First-principles data

Compound & Symmetry & Method & Result \\
\hline
Fe23RuTeS47 & Pm & DFT-r2SCAN & volume of the unit cell 990.7 Å³; number of atoms in the cell 72 \\
B2Pd3Pu & P6/mmm & DFT-PBE & volume of the unit cell 85.26 Å³; number of atoms in the cell 6; volume per atom 14.21 Å³ \\
In3SbTe3 & I4132 & r²SCAN+rVV10 & volume of the unit cell (Z = 8) 1730 Å³ \\
La2Sc2O & P4/mmm & r²SCAN+rVV10 & volume of the unit cell 111.0 Å³; number of formula units Z 1; volume per atom 22.20 Å³ \\
ZrNb & Cmmm & DFT-r2SCAN & volume of the unit cell 80.69 Å³; number of formula units Z 2; volume per atom 20.17 Å³ \\
Al6Si4C7N2 & R-3m & DFT-r2SCAN & volume of the unit cell (hexagonal axes, Z = 3) 616.7 Å³ \\
HLiSe & Cc & DFT-r2SCAN & volume of the unit cell (Z = 4) 217.3 Å³; volume per atom 18.11 Å³ \\
hexagonal NNi3 & - & revTPSS & volume of the unit cell 76.16 Å³; number of atoms in the cell 8 \\